Calculations on CdHgTe2 (R3m) with PBE yield a conventional cell volume (hexagonal axes) of 438.9 Å³ and a number of atoms in the cell of 12.